DFT results

Calculations on CaIrPN (#129) with r2SCAN yield a bulk modulus of 158 GPa.
Calculations on AgPO₃ (#14) with r2SCAN yield a bulk modulus of 24 GPa.
With PET-OMAD-S (machine-learned potential), we obtain for Ga₂AlBN₄ (#160) a bulk modulus of 211 GPa.
Calculations on catangasite (Ca₃Ga₃TaSi₂O₁₄) with r2SCAN yield a bulk modulus of 113 GPa.
Calculations on AgPt₄Se₈ (#216) with r2SCAN yield a bulk modulus of 65 GPa.
Calculations on Sc₆As₂Te₃S (#12) with r2SCAN yield a bulk modulus of 80 GPa.
With r2SCAN+rVV10, we obtain for AgSb2Te3 (Immm) a bulk modulus of 55 GPa.
With PBEsol, we obtain for gadolinium gallium garnet (Gd₃Ga₅O₁₂) a bulk modulus of 167 GPa. In experiments on it, the bulk modulus is 168 GPa (garnet, single crystal, from measured elastic constants, Brillouin scattering).
With PBE+D3, we obtain for LiF (#225) a bulk modulus of 75 GPa. Measurements on LiF (Fm-3m) find a bulk modulus of 70 GPa (300 K).
Calculations on Ni₂PdIn₂ (#156) (in the Ni₂CuIn₂ lattice) with HSE06 yield a bulk modulus of 138 GPa.
With r2SCAN, we obtain for Sr₃CaSn₄O₁₂ (#6) a bulk modulus of 163 GPa.
Calculations on TaSn (#198) with r2SCAN yield a bulk modulus of 155 GPa.
Calculations on FePd6Au (P4/mmm) with r2SCAN yield a bulk modulus of 180 GPa.
With MACE-MPA-0 (machine-learned potential), we obtain for CdSnO3 (P21/m) a bulk modulus of 96 GPa. As measured, CdSnO3 (phase not stated) has a bulk modulus of 185 GPa.
Calculations on La₄Ni₂C₅ (#25) with r2SCAN yield a bulk modulus of 105 GPa.
With r2SCAN+rVV10, we obtain for CaAs (#194) a bulk modulus of 54 GPa.
With r2SCAN, we obtain for Mn4Ir2GaSi (P-4m2) a bulk modulus of 165 GPa.
Calculations on Ag₃Co₃Al (#160) with SevenNet-l3i5 (machine-learned potential) yield a bulk modulus of 119 GPa.
Calculations on GaGeO3 (P-31m) with PBEsol yield a bulk modulus of 126 GPa.
With r2SCAN, we obtain for B1 YP a bulk modulus of 90 GPa.
With r2SCAN, we obtain for Fe3Pd8 (I4/mmm) a bulk modulus of 180 GPa.
With r2SCAN+rVV10, we obtain for CdC₁₂N₂H₁₀Br₂ (#2) a bulk modulus of 22 GPa.
Calculations on ThTe₂ (#164) with r2SCAN+rVV10 yield a bulk modulus of 21 GPa.
Calculations on K3Ag3Sb2 (R-3m) with PBEsol yield a bulk modulus of 22 GPa.
With PBEsol, we obtain for AgZn₂GaO₄ (#121) a bulk modulus of 134 GPa.
With MACE-MPA-0+D3(BJ) (machine-learned potential), we obtain for Ge₃AsP₂ (#12) a bulk modulus of 47 GPa.
Calculations on LiZrRhPb (#216) with rVV10 yield a bulk modulus of 110 GPa.
Calculations on Mn2Ti3V(PO4)6 (P1) with r2SCAN+U yield a bulk modulus of 137 GPa.
With r2SCAN, we obtain for MnFeCo (#107) a bulk modulus of 143 GPa.
With r2SCAN+U, we obtain for Cu₃Ni₄ZrO₁₂ (#204) a bulk modulus of 223 GPa.
With PBEsol, we obtain for WVN₂ (#174) a bulk modulus of 381 GPa.
With r2SCAN, we obtain for Fe2CoGe (F-43m) a bulk modulus of 179 GPa.